Compound  Symmetry  Method  Drude plasma energy ħΩ_p [eV]  RMS Fermi velocity [×10⁵ m/s]  λ × ρ0 [×10⁻¹⁶ Ω m²]  Minimum plasma frequency [eV]  Plasma frequency along the direction where it is highest [eV]  ρλ product along the best axis [×10⁻¹⁶ Ω m²]
CeY3Ru3  R3m  DFT (r2SCAN)  2.95  3.74  22.6  2.94  2.96  22.3
ZrRuAl  No. 63  DFT (r2SCAN)  4.73  5.27  12.5  3.82  5.78  9.48
Cu6Zn2Al  No. 12  DFT (r2SCAN)  8.19  10.8  8.19  7.60  8.89  7.12
NdAgPb  No. 186  DFT (r2SCAN)  1.65  4.53  99.4  1.14  1.85  84.6